Task: estimate the r2SCAN+rVV10 result for La₂Fe₃ (P3̄m1).
Answer: unit cell volume (Z = 1) 114.1 Å³

Task: estimate the HSE06 result for CaGeTe₂ (P4/mmm).
Answer: unit cell volume (4 atoms) 118.8 Å³

Q: What does r2SCAN give for W₃BC (Cmcm)?
A: The cell volume is 232.6 Å³, the number of atoms in the cell is 20 and the volume per atom is 11.63 Å³.

Task: estimate the PBE result for ScCrCoB₆ (Pmma).
Answer: cell volume V 149.0 Å³ and number of atoms in the cell 18

Task: estimate the MS1 result for Rb2HfCl2I4 (C2/m).
Answer: unit cell volume (18 atoms) 731.3 Å³ and volume per atom 40.63 Å³

Task: estimate the rigid-ion Morse (force field) result for SrCaZr₂O₆ (P4/mmm).
Answer: unit-cell volume 142.0 Å³ and number of formula units Z 1

Task: estimate the PET-MAD-S 1.6 (machine-learned potential) result for ordered Ga₀.₆Al₀.₄Sb₀.₄As₀.₆ (Imm2).
Answer: volume of the unit cell 503.5 Å³ and number of atoms in the cell 20

Q: What does LDA give for LaCoSb (I41md)?
A: The cell volume (12 atoms) is 268.6 Å³.

Q: What does HSE06+D3 give for SiCl4 (I-43m) (remark: doubtful: two programs disagree under rev-vdW-DF2)?
A: The unit cell volume (Z = 2) is 365.7 Å³.

Q: What does PET-OMat-S (machine-learned potential) give for Au₃Ge (Pm3̄m)?
A: The volume of the unit cell is 72.97 Å³, the number of formula units Z is 1 and the volume per atom is 18.24 Å³.

Task: estimate the r2SCAN result for InTaO₄ (Pnc2).
Answer: volume of the unit cell (Z = 2) 145.3 Å³ and volume per atom 12.10 Å³

Q: What does r2SCAN give for Sr₂Cu₃O₄I₂ (I4/mmm)?
A: The cell volume is 442.6 Å³ and the number of formula units Z is 2.

Task: estimate the MACE-MPA-0 (machine-learned potential) result for PNS (I212121).
Answer: unit-cell volume (Z = 4) 214.7 Å³

Task: estimate the PET-OMAD-S (machine-learned potential) result for Al2InB3P3Sb3 (P31m).
Answer: cell volume (Z = 1) 238.5 Å³

Q: What does HSE06+D3 give for As4Se3 (Pnma)?
A: The unit cell volume is 718.8 Å³ and the number of formula units Z is 4.

Task: estimate the r2SCAN result for RbIn2SbO6 (P1).
Answer: cell volume 181.9 Å³ and number of formula units Z 1

Task: estimate the r2SCAN result for ScTa₂O₂N₃ (Cmcm).
Answer: unit cell volume (32 atoms) 414.4 Å³

Task: estimate the r2SCAN result for SrPd₉Sb₂P₃ (P6₃/mmc).
Answer: volume of the conventional unit cell (Z = 2) 555.3 Å³

Task: estimate the HSE06 result for CaSnGeO₅ (C2/c).
Answer: cell volume V (32 atoms) 413.1 Å³ and volume per atom 12.91 Å³

Task: estimate the PET-OMat-S (machine-learned potential) result for BaSi₂ (P6/mmm).
Answer: unit cell volume (3 atoms) 76.09 Å³

Task: estimate the PBEsol result for Ca₅Y₇Cu₆Si₆ (P3̄m1).
Answer: conventional cell volume 580.6 Å³ and number of formula units Z 1

Task: estimate the PW91 result for β-CuI (P6₃mc).
Answer: conventional cell volume (4 atoms) 116.1 Å³

Task: estimate the HSE06 result for Sr₃Be₃SbAs₂H₃ (R3).
Answer: cell volume (hexagonal axes) 618.4 Å³ and number of atoms in the cell 36

Task: estimate the MACE-MPA-0 (machine-learned potential) result for FePt3 (R-3m).
Answer: unit cell volume (hexagonal axes) 179.4 Å³, number of formula units Z 3 and volume per atom 14.95 Å³